- orthorhombic intermetallic Ce3Rh2Ga2 (Pbcm, no. 57): r²SCAN volume per atom 22.3 Å³ per atom
- tetragonal intermetallic Li4RhPdTl2 (P-4m2, no. 115): r²SCAN volume per atom 16.2 Å³ per atom
- tetragonal copper scandium aluminum selenide (Cu2ScAlSe4) (I-42m, no. 121): N12 volume per atom 22.4 Å³ per atom
- tetragonal Sr2Rh4Ge3Sb (P-4m2, no. 115): r²SCAN elastic constant C11 164 GPa, elastic constant C12 83.8 GPa, elastic constant C13 92.6 GPa, elastic constant C33 154 GPa, elastic constant C44 47.7 GPa, elastic constant C66 45.8 GPa